## Mg4IrPdGe2 in P-6m2, No. 187
DFT (r2SCAN) results
elastic shear modulus: 59.0 GPa
E-modulus: 147 GPa
transverse contraction ratio: 0.25
crystallographic density D_x: 6.42 g cm⁻³
bulk modulus: 93.5 GPa
elastic anisotropy (universal index): 0.29

## Ti6PdGe2 in P-62m, No. 189
DFT (r2SCAN) results
elastic shear modulus: 67.8 GPa
E-modulus: 174 GPa
transverse contraction ratio: 0.28
crystallographic density D_x: 6.04 g cm⁻³
bulk modulus: 132 GPa
elastic anisotropy (universal index): 0.42